HSE06 hybrid DFT predicts that hexagonal perovskite Ba₅Ta₄O₁₅(0001) surface (outermost layer Ba, subsurface 3 O, from the bulk band edges) has a CBM depth below vacuum of 1.29 eV.
r2SCAN+rVV10 with HSE06 band edges predicts that an Al vacancy defect in GaAl₂Sb₃ (Cc) (4a (0.0, 0.42, 1.0), allowed μ_i giving the lowest defect ΔH_f) (remark: further charges may be stable) has a midgap formation energy of 1.75 eV.
r2SCAN meta-GGA predicts that BiF3 (Pnma) has a low-frequency dielectric constant of 51.1.
HSE06 hybrid DFT gives CsCl-type CsF a computed smallest direct band-gap energy E_g,dir of 7.99 eV and a computed band gap in the presence of spin-orbit coupling of 7.93 eV. Experimentally, CsF (Fm-3m) has a band gap of 10.0 eV.
r2SCAN meta-GGA gives PtCu₂ (P-3m1) a total magnetic moment per atom of 0.00 Bohr magnetons per atom.
r2SCAN meta-GGA predicts that LaPt₂SnSi (P4/nmm) has a pressure coefficient dω/dp of the highest optical phonon of 6.5 cm-1/GPa, a mode gamma of the highest-energy phonon of 2.31, a lowest mode Grüneisen constant from 50 cm-1 upwards of 1.8 and a bulk modulus of 131 GPa.
DFT (PBEsol) gives Ga4PAsSb2 (Amm2) a ΔE_f of -0.19 eV/atom.
RPBE gives Ti₅O₄(130) surface (I4/m) a ΔE_ads of undissociated N₂ at the RPBE level of -1.88 eV.
r2SCAN+U gives SrAg₃Ni₄O₁₂ (Im-3) a highest zero-field quadrupole resonance frequency of the Ni nuclei of 2.48 MHz, a principal EFG component V_zz at the O site of -15.4 ×10²¹ V/m², an EFG asymmetry (O) of 0.17, an abs(C_Q) for O of 9.56 MHz and a highest zero-field quadrupole resonance frequency of the O nuclei of 2.85 MHz.
GW (G₀W₀@PBEsol) predicts that 2H-AlP (-2.25% equibiaxial strain in (0001)) has a computed E_g^dir of 3.680 eV. Measurements on unstrained AlP (zincblende, F-43m) find a smallest direct gap of 3.63 eV (4 K, optical).
SOGGA11 gives SrCa₂O₃ (P-3m1) a wavenumber of the lowest-lying optical phonon at the Brillouin zone centre (negative if imaginary) of 100.4 cm-1, an average high-frequency dielectric constant of 4.026, a static refractive index n(0) averaged over directions of 2.006 and a linear birefringence (e-ray index minus o-ray index) of -0.003.
r2SCAN+rVV10 gives CsSmZnTe₃ (Cmcm) a number of electrons in occupied 5p states per Cs atom of 6.0, an occupied Cs 5p band center relative to the valence band maximum of -8.49 eV, a number of electrons in occupied 5d states per Sm atom of 2.0, a number of electrons in occupied 3d states per Zn atom of 10, an occupied Zn 3d band center relative to the valence band maximum of -6.91 eV and a number of electrons in occupied 5s states per Te atom of 1.8.
r2SCAN meta-GGA predicts that CaBiO₃ (R3) has a highest LO frequency of the IR-active modes of 604 cm-1.
r2SCAN with HSE06 band edges gives a H interstitial defect in BaIn₂O₄ (P2₁/c) (in the growth environment that most promotes this defect) a charge-state +1 formation energy (E_F at the VB maximum) of -1.70 eV, a charge-state 0 formation energy (E_F at the VB maximum) of 1.00 eV and a charge-state -1 formation energy (E_F at the VB maximum) of 4.41 eV.
r2SCAN with HSE06 band edges gives N on S's site in KAg5S3 (P-62c) (site 6h at 0.45 0.22 0.25) a no. of unpaired electrons for defect charge +1 of 0.00, a no. of unpaired electrons for defect charge 0 of 1 and a no. of unpaired electrons for defect charge -1 of 0.00.
r2SCAN meta-GGA gives Hg2GeF8 (C2/m) a m_e* (DOS) of 0.43 m_0, an effective density of states in the conduction band at 300 K of 7e+18 cm⁻³, an E_CB2 − E_CB1 of 2.77 eV, a m_h of 2.9 m_0, a hole density-of-states effective mass of 18 m_0 and a hole effective density of states (Nv) at 300 K of 2e+21 cm⁻³.